First-principles data

Formula; Space group; Functional; Result; lab value
BaMg2Bi2; P-3m1; revPBE+D3(BJ); "theoretical widest band gap in the vicinity of the Fermi level 0.582 eV; theoretical gap between the highest occupied and lowest unoccupied levels 0.582 eV"; -
Mg2HgZnSe4; Cm; DFT-PBEsol; min. internuclear distance 2.460 angstrom; -
antifluorite K2Te; -; r²SCAN+rVV10; "theoretical density 2.55 g/cm³; energy above the convex hull of competing phases -159 meV per atom; cohesive energy of the solid 2.65 eV per atom"; density = 2.52 g/cm³ (fluorite, pycnometric), cohesive energy = 2.52 eV per atom (heats of formation)
B1 HfC; -; DFT-r2SCAN; theoretical band gap 0.00 eV; -